Computed values

compound	symmetry	case	theory	remark	result
BiZn2K2As	P-6m2	-	r2SCAN+rVV10	-	Zn 3d PDOS at EF (states/eV/Zn atom) 0.004; Bi 6s PDOS at EF (states/eV/Bi atom) 0.00; Bi 6p PDOS at EF (states/eV/Bi atom) 0.19; As 4s PDOS at EF (states/eV/As atom) 0.007; As 4p PDOS at EF (states/eV/As atom) 0.010
hexagonal Gd2O3	P-3m1	ε_biax = -2.4% in the (10-10) plane	HISS	-	min. optical phonon freq. at Γ (imag. as negative) 111.7 cm⁻¹
Zn5Zr	P6/mmm	-	r²SCAN	-	Zr 4d PDOS at EF (states/eV/Zr atom) 1.42; Zn 3d PDOS at EF (states/eV/Zn atom) 0.009
Ta2AlYO8	I-4	-	r²SCAN	-	average electron effective mass 1.33 m_e
epsilon carbide (Fe3C)	-	-	r²SCAN	-	CIE 1976 lightness 78; a* (CIELAB colour) 0.00; b* 0.00; chroma C* 0.00
ZnHg3CdS5	R3m	at a pressure of 1 GPa	Stillinger-Weber (force field)	-	min. optical phonon freq. at Γ (imag. as negative) 35.71 cm⁻¹
CdNaI3	C2/m	-	vdW-DF2	-	formation energy -1.1 eV per atom
PdHg2Rb2Br8	C2/m	-	r2SCAN and r2SCAN+rVV10	-	ε_inf 3.95; ionic part of the relative permittivity 5.18; refractive index (RI) 1.99; optical anisotropy Δn 0.251; below-bandgap Fresnel reflectance 0.109; electronic polarizability αe 47.9 Å³ per formula unit
NiCaO3	P6_3mc	holes	r2SCAN+U + spin-orbit coupling	-	peak relaxation-time-normalized power factor at 300 K 6.1 ×10¹⁰ W/(m K² s); peak relaxation-time-normalized power factor at 600 K 14 ×10¹⁰ W/(m K² s); peak relaxation-time-normalized power factor at 900 K 22 ×10¹⁰ W/(m K² s)
SmTlTe2	R-3m	-	r2SCAN+rVV10 shifted to the HSE06 gap	-	refractive index at 589 nm (E ⊥ c) 3.48; refractive index at 589 nm for light polarized along c 3.52
PdMg16La2	R3m	-	r²SCAN	-	nearest-neighbour Mg–Pd distance 2.79 angstrom; Mg–Mg nearest-neighbor distance 2.89 angstrom; nearest-neighbour La–Pd distance 3.36 angstrom; nearest-neighbour La–Mg distance 3.62 angstrom
AgCs2Cl3	Pnma	(100) slab, top layer Cs, then Cl, from the bulk band edges	HSE	-	conduction band minimum below the vacuum level 1.1 eV
In3Ba7O2	Cmmm	(110) slab	r²SCAN	-	vacuum work function 2.1 eV
C49 HfGe2(010)/cubic GaSb(100) stack	-	-	r2SCAN+rVV10	-	shortest nearest-neighbour distance across the interface 2.73 angstrom; interface dipole potential step ΔV -0.35 eV
MnCa5Se6	C2/m	neutral Ca vacancy (VCa) (site 1 of 3), 36-atom host supercell, chemical potentials taken from the elemental phases	DFT-LDA	doubtful: it includes the strain energy of another functional's geometry	formation enthalpy 5.5 eV
IrLaBa	R-3m	-	r2SCAN+rVV10	-	mean imaginary part of the interband dielectric function from 800 to 2500 nm 22
CrScN2	R-3m	-	r²SCAN	-	percent change in lattice parameter a per 1% change in volume 0.33; % change in c per 1% change in cell volume 0.34
Au2Pt5La4	P2/m	-	r²SCAN	-	maximum ρλ over the transport axes 27.8 ×10⁻¹⁶ Ω m²
BaNaP3O9	P2_12_12_1	-	r²SCAN	-	Na-projected mean phonon frequency 176 cm⁻¹; Ba-projected mean phonon frequency 97 cm⁻¹; P-projected mean phonon frequency 630 cm⁻¹; O-projected mean phonon frequency 519 cm⁻¹
In2Al3AsP4	R3m	-	r²SCAN	-	V/N 23 Å3/atom
Y2Te	Pnma	-	r2SCAN+rVV10	-	V/N 29 Å3/atom
MgCaSr3	C2/m	-	r²SCAN	-	shear modulus of elasticity 6.6 GPa; Young modulus 17.3 GPa; ν 0.31; mass per unit volume 2.36 g/cm³; bulk modulus (K) 14.8 GPa; Ranganathan–Ostoja-Starzewski anisotropy index 9.7
SrScPt2Ga2	P-3m1	(11-20) surface, 8.8 Å film	N12	-	vacuum work function 3.3 eV
Zn9Pt2Sr	I4_1/amd	-	r²SCAN	-	free-carrier plasma frequency 3.51 eV; root mean square (RMS) electron velocity on the Fermi surface 3.72 ×10⁵ m/s; λ × ρ0 17.3 ×10⁻¹⁶ Ω m²; lowest plasma frequency ωp 3.43 eV; largest principal plasma frequency 3.68 eV; resistivity × MFP along the best axis 15.7 ×10⁻¹⁶ Ω m²